Simulation summary

DFT-PBEsol run on tetragonal Ta-Rh-Co-Al compound TaRhCoAl (P4mm, tetragonal) finished: calculated bandgap = 0.00 eV
DFT-r2SCAN run on AlRhO3 (R3m) finished: calculated bandgap = 2.24 eV
r2SCAN+U run on tetragonal LiCo(SO4)2 (P-4, tetragonal) finished: calculated bandgap = 1.55 eV
DFT-r2SCAN run on tetragonal Fe-Co compound Fe3Co2 (I4/mmm, tetragonal) finished: calculated bandgap = 0.00 eV
DFT-PBEsol run on rhombohedral magnesium aluminum hafnium oxide (MgAl2HfO6) (R32, rhombohedral) finished: calculated bandgap = 3.77 eV
PBE+D3(BJ) run on trigonal titanium sulfide (TiS2) (P-3m1, trigonal), on the lattice of HfS2 finished: calculated bandgap = 0.19 eV; vs measured: unstrained TiS2 (C6, P-3m1): optical gap 0.7 eV (298 K, Ti1+xS2, x near 0)
DFT (LDA) run on tetragonal sodium silver chloride (NaAgCl2) (P4/mmm, tetragonal) finished: calculated bandgap = 1.01 eV
an optimally tuned hybrid with spin-orbit coupling run on orthorhombic strontium lutetium indium oxide (Sr2LuIn3O8) (Pmn2_1, orthorhombic) finished: calculated bandgap = 4.54 eV
DFT-r2SCAN run on Li4ZnP2 (R-3m) finished: calculated bandgap = 0.72 eV
DFT-HSE06 run on CuZn2GaS4 (I-4) finished: calculated bandgap = 2.46 eV
HSE06@PBE run on w-BN (P63mc), -1.6% biaxial strain in the (11-20) plane finished: calculated bandgap = 6.50 eV; vs measured: unstrained BN (hexagonal, P63/mmc): band gap 6.4 eV (approximate)
DFT-PBE run on monoclinic Zn4SSeTe2 (P2/m, monoclinic) finished: calculated bandgap = 0.00 eV
optB86b-vdW run on rhombohedral GaAl3P2Se2 (R3m, rhombohedral) finished: calculated bandgap = 1.19 eV
DFT-PBEsol run on tetragonal rubidium lithium selenide (RbLiSe) (P4/nmm, tetragonal) finished: calculated bandgap = 2.37 eV
DFT-PBE run on tetragonal copper indium tin phosphide (CuInSn2P4) (I-4, tetragonal), +2.4% uniaxial strain along [001], other dimensions held finished: calculated bandgap = 0.00 eV
DFT-r2SCAN run on MoCoNi6 (P63/mmc) finished: calculated bandgap = 0.00 eV